| Compound | Symmetry | Functional | Remark | Result |
|---|---|---|---|---|
| RhGeP | Pmn2_1 | r²SCAN | - | net moment per formula unit 0.00 μB |
| NaCa2IO6 | P21/c | r²SCAN | - | total magnetic moment 0.00 μB per formula unit |
| (C2H8N)2(Br2)Br2 | Pbam | revPBE+D3 | - | total magnetic moment 0.00 μB/formula unit |
| Fe6PtNi | I4/mmm | GGA-PBEsol | another spin order may be lower | total magnetic moment 16.23 μB/formula unit |
| double perovskite Sr2AlNbO6 | - | r2SCANh | - | total magnetic moment 0.00 μB/formula unit |
| MnTi3V2(PO4)6 | R3 | r2SCAN+U | the magnetic order is undecided | magnetic moment 1.00 μB per formula unit |
| La4Ni5Ru | C2/m | r²SCAN | - | total magnetic moment per formula unit 0.00 μB |
| CsCl-type ZrZn | - | r²SCAN | - | net moment 0.00 μB/formula unit |
| CsAgMnF6 | Imma | r2SCANh | - | magnetic moment 3.00 μB/formula unit |
| Pt3Ni2In | P4/mmm | r²SCAN | another spin order may be lower | total spin moment 2.22 μB/formula unit |
| Na7NbSiSe8 | P-4 | r²SCAN | - | net moment 0.00 μB/formula unit |
| NaSrN | P4/nmm | rev-vdW-DF2 | - | net moment per formula unit 0.00 μB |
| CoFeO(AsO4) | C2/c | r²SCAN | - | total spin moment per formula unit 0.00 μB |
| Ce3RuSn6 | Cmcm | r²SCAN | - | net magnetisation 0.00 μB per formula unit |
| perovskite KCuF3 | I4/mcm | revPBE+D3 | in its own antiferromagnetic order | net magnetic moment 0.00 μB/formula unit |
| MoRhP | Pnma | r²SCAN | - | total magnetic moment 0.00 μB/formula unit |